Calculations on the cobalt vacancy (V_Co) in monoclinic cobalt diarsenide (at the allowed chemical potentials that minimize its formation energy) with r2SCAN with HSE06 band edges (remark: further charges may be stable) yield a defect formation energy E^f for a mid-gap Fermi level of 2.86 eV.
With r2SCAN with HSE06 band edges, we obtain for Sb on Sn's site in Nb2NiRuSn2 [I-42d] (in the growth that favours it most) (remark: further charges may be stable) a defect formation energy E^f for a mid-gap Fermi level of -0.18 eV.